Calculated properties

Within PBEsol+DMFT, Ti3Zr (space group P-6m2) (on the lattice of Sc3Zr) is found to have a linear specific heat coefficient γ of 13.520 mJ/(mol K²).